Calculated properties

K3Fe2O4 (space group Fdd2, #43)
functional: r2SCAN+U
energy above hull: 36 meV/atom
density: 3.39 g/cm³

amorphous Nb51Ta49 oxide
functional: r2SCAN+rVV10
remark: a learned potential made the glass
density: 5.73 g/cm³

Pd14PtSe (space group Amm2)
functional: r²SCAN
formation energy: 0.02 eV per atom

Cu(100) (Fm-3m)/SrP(10-10) (P-62m) interface
functional: r2SCAN+rVV10
remark: this method failed a lab check: work of separation
work of separation: 1.82 J/m²

MnCoF6 (space group R-3)
functional: GGA-PBEsol
remark: not the ground state
bulk modulus: 30 GPa

Rb3VTeSe3 (space group R3m, #160)
functional: r2SCAN+rVV10
quadrupole coupling size (V): 1.76 MHz
highest NQR line (V): 0.377 MHz
field gradient Vzz (Te): 16.8 ×10²¹ V/m²
field gradient's asymmetry (Te): 0.00
field gradient Vzz (Se): -4.33 ×10²¹ V/m²
field gradient's asymmetry (Se): 0.96

YRhGa (space group Pnma)
functional: r²SCAN
rms displacement along one axis at 298 K (Y): 0.092 Å
rms displacement along one axis at 298 K (Rh): 0.095 Å
rms displacement along one axis at 298 K (Ga): 0.096 Å

Fe7Co (space group I4/mmm), (100) surface, 9.9 Å film
functional: HSE
magnetic moment: 2.77 μB per atom

(O2)Bi2F6 (space group Cmce, #64)
functional: r2SCAN+rVV10
bulk over shear modulus: 1.32
longitudinal sound speed: 2.80 km/s
transverse sound speed: 1.72 km/s
mean sound speed: 1.90 km/s
Debye temperature: 229 K
minimum lattice thermal conductivity: 0.57 W/(m K)

Ca3PdPt8 (space group R-3m)
functional: r²SCAN
unscreened plasma energy of free electrons: 3.60 eV
least unscreened plasma energy over polarisations: 2.42 eV
plasmonic quality −ε1/ε2 at 633 nm: 0.47
sunlight absorbed by an opaque piece: 35 %
daylight through a 10 nm film: 23 %
width of hyperbolic range: 0.00 eV

Hf3ZrC2N2 (space group Cmmm, #65)
functional: mBEEF
remark: doubtful: it includes the strain energy of another functional's geometry
formation energy: -1.51 eV per atom

defect chalcopyrite HgAl2Se4 (space group I-4), at 300 K
functional: r²SCAN
frequency below which heat is carried in 100 nm grains (50%): 35 cm-1
frequency below which heat is carried in 100 nm grains (90%): 105 cm-1

Fe2BP3O12 (space group P6_3/m, #176)
functional: r2SCAN+U
rms displacement along one axis at 0 K (Fe): 0.041 Å
rms displacement along one axis at 0 K (B): 0.052 Å
rms displacement along one axis at 0 K (P): 0.040 Å
rms displacement along one axis at 0 K (O): 0.059 Å

Lu2Mo3O12 (space group C2/c, #15)
functional: r²SCAN
energy above hull: 8 meV/atom
cohesive energy: 6.20 eV/atom
density: 6.29 g/cm³

Sr6PtAu5 (space group Cmmm)
functional: r²SCAN
reflectance (450 nm): 36 %
reflectance (550 nm): 37 %
reflectance (633 nm): 30 %
reflectance (650 nm): 33 %

CdZnSeS (space group P3m1)
functional: r2SCAN+rVV10
formation energy: -0.81 eV per atom

NiCu2Al4 (space group Cmmm, #65)
functional: HSEsol
calculated band gap: 0.00 eV

Sr2B2O5 (space group Immm, #71)
functional: r²SCAN
hole mass (along c): 1.1 m_e
hole mass (along b): 1.6 m_e
hole mass (along a): 8.8 m_e

CsFeCl4 (space group Pnma, #62)
functional: r2SCAN+U+rVV10
bulk modulus: 13 GPa

CuAgAuAl (space group F-43m, #216)
functional: r²SCAN
formation energy: -0.17 eV per atom

ZrTi2 (space group P6/mmm)
functional: r²SCAN
density: 5.27 g/cm³
cohesive energy: 4.99 eV/atom
states at Fermi level: 0.805 per eV per atom

KCoTeO6 (space group P312)
functional: r2SCAN+U
hole mass (in the ab plane): 2.1 m_e
hole mass (along c): 6.9 m_e

Mn2FeB2 (space group P4/mbm, #127)
functional: r²SCAN
field gradient Vzz (B): -0.06 ×10²¹ V/m²
field gradient's asymmetry (B): 0.87
quadrupole coupling size (B): 0.064 MHz
highest NQR line (B): 0.036 MHz

MgV2P2O10 (space group C2/m, #12)
functional: GGA-PBEsol
calculated band gap: 0.58 eV

YIn2Sn (space group P4/mmm, #123)
functional: r²SCAN
colour CIELAB (L*): 87
colour CIELAB (a*): -1
colour CIELAB (b*): 0.00
colour CIELAB (C*): 1

MnFe2Al3 (space group Pmmm, #47)
functional: r²SCAN
density: 5.21 g/cm³

Sr2PtAg (space group Amm2)
functional: r²SCAN
daylight through a 10 nm film: 40 %
width of hyperbolic range: 0.00 eV
mean interband ε2 from 800 to 2500 nm: 11

PbLaInTe3 (space group Imm2, #44), temperature: 600, bands: hse06, carriers: holes, doping: 19
functional: perturbation theory (r2SCAN)
electronic permittivity, as AMSET was given it: 14.7

TiTa(PO4)3 (space group R3c), holes
functional: r2SCAN+SOC
remark: The holes are so heavy that they may hop rather than move in bands, which the calculation assumes
highest power factor over relaxation time (300 K): 8.4 ×10¹⁰ W/(m K² s)
highest power factor over relaxation time (600 K): 9.8 ×10¹⁰ W/(m K² s)
highest power factor over relaxation time (900 K): 11 ×10¹⁰ W/(m K² s)

KAlF4 (space group P21/m)
functional: r²SCAN
elastic constant (C11): 61.8 GPa
elastic constant (C12): 28.5 GPa
elastic constant (C13): 35.3 GPa
elastic constant (C22): 135 GPa
elastic constant (C23): -0.6 GPa
elastic constant (C33): 97.8 GPa

La2Zn5Si (space group Cmcm, #63)
functional: r²SCAN
states at the Fermi level per eV per atom of its element (La 5d): 0.90
states at the Fermi level per eV per atom of its element (La 4f): 0.11
states at the Fermi level per eV per atom of its element (Zn 3d): 0.009
states at the Fermi level per eV per atom of its element (Si 3p): 0.24

RbAu(110) (Pm-3m)/GaAs(110) (F-43m) interface
functional: r2SCAN+rVV10
work of separation: 0.618 J/m²
shortest distance across: 2.63 Å
interface dipole: -2.29 eV